compound & symmetry & theory & remark & result \\
\hline
amorphous Ni63Ir28P9 & - & r2SCAN meta-GGA & a learned potential made the glass; some cells are partly ordered; this method failed its lab check & total thermal conductivity λ at T = 100 K 2.94 W/(m K); total thermal conductivity λ at T = 150 K 4.26 W/(m K); total thermal conductivity λ at T = 200 K 5.53 W/(m K); total thermal conductivity λ at T = 250 K 6.79 W/(m K); total thermal conductivity λ at T = 400 K 10.5 W/(m K); total thermal conductivity λ at T = 500 K 13.0 W/(m K) \\
Mn2Fe(CN)6 & P-31m & r2SCAN meta-GGA & - & m$_{e}$* 3.90 m₀ \\
EuGe(PO$_{4}$)$_{2}$ & C2/m, #12 & r2SCAN meta-GGA & - & VBM offset between the two spin channels 4.74 eV; CBM offset between the two spin channels 0.11 eV \\
Y2Ni2O7 & Fd-3m & r2SCAN+U & - & maximum phonon frequency 663 1/cm; highest zone-centre LO frequency 637 1/cm; centroid of the phonon DOS 390 1/cm; T$_{D}$ derived from the average phonon frequency 749 K; largest gap in the vibrational density of states (VDOS) 25 1/cm; zero-point vibrational energy 72.6 meV atom⁻¹ \\